Computed values

Formula; Symmetry; Theory; Remark; Total magnetic moment [μB per formula unit]
MnHfTe; P4/nmm; r²SCAN; the magnetic order is undecided; 2.84
Sb2SnTe4; R-3m; r²SCAN+rVV10; -; 0.00
Ge4Nb5; Pnma; r²SCAN; -; 0.00
Ca3O9Sc4; R3; r²SCAN; -; 0.00
FePd2Pt; P4/mmm; HSE12; -; 4.90
Eu3N2Cl; P63/mmc; r²SCAN; -; 20.00
Co8Ni3; C2/m; r²SCAN+rVV10; -; 16.73
OSe3Zr2; P-3m1; r²SCAN+rVV10; -; 0.00
MnO12V4; C2; r²SCAN+U; -; 0.00
Al4Cu2Li4Se16Zn7; I-42m; r²SCAN; -; 0.00
NaS2Sb; C2/c; r²SCAN+rVV10; -; 0.00
CdCu2Nd2; Cmmm; LDA; other calculations of this phase find no net moment; 7.38